First-principles data

[r2SCAN] hexagonal Ti2WB6 (P6/mmm, hexagonal): reflectance (450 nm) = 46 %, reflectance (550 nm) = 57 %, reflectance (633 nm) = 62 %, reflectance (650 nm) = 62 %